DFT results

melt-quenched amorphous Ta0.49Ti0.34B0.17 was studied in DFT (r2SCAN) (remark: a learned potential made the glass), where its DC electrical resistivity at 300 K in the Kubo–Greenwood formalism equals 172 uOhm cm.